Computed values

Ac₂MgCd₃Al₄ [C222], spin-orbit: if heavy
functional: the Boltzmann equation for a metal (r²SCAN, scaled by Ziman's formula, with PBEsol's spin-orbit correction)
ρph(77 K) from Ziman's formula (r2SCAN, with any SOC correction): 2.74 μΩ cm

TlAcNb₂O₇ [P4/mmm]
functional: HSE06 hybrid DFT
calculated minimum vertical gap between the valence and conduction bands: 3.33 eV
calculated Eg^SOC: 2.98 eV
calculated SOC-corrected minimum direct gap: 3.17 eV